First-principles data

1. BaSrCa4P2Bi2 (P4mm), ordered P4mm structure with 0% unlike-atom pairs: HSEsol (remark: doubtful: it includes the strain energy of another functional's geometry) total energy with respect to the I4mm-ordered phase -2.300 meV/atom